First-principles data

Task: estimate the r2SCAN result for Ba3Mg4Hg2Bi6 in C2/m, No. 12.
Answer: cell volume V 1037 Å³ and number of atoms in the cell 30

Q: What does HSE06 give for TiWRu4Al2 in P4/mmm, No. 123?
A: The volume of the conventional unit cell is 110.3 Å³ and the number of atoms in the cell is 8.

Q: What does PET-OMat-S+D3(BJ) (machine-learned potential) give for Hf2ZrSe6 in P-3m1?
A: The conventional cell volume is 218.7 Å³ and the number of atoms in the cell is 9.

Q: What does r2SCAN give for CaTi2O2(PO4)2 in Fdd2, No. 43?
A: The volume of the conventional unit cell is 1364 Å³, the number of atoms in the cell is 120 and the volume per atom is 11.37 Å³.